At the DFT-r2SCAN level, HfPt8 in I4/mmm shows a cell volume of 281.6 Å³, a number of formula units Z of 2 and a volume per atom of 15.64 Å³.